- K$_{3}$NaMg$_{2}$Cl$_{8}$ (P$\bar{3}$m1): r²SCAN+rVV10 hole mass (in the ab plane) 2.6 m_e, hole mass (along c) 45 m_e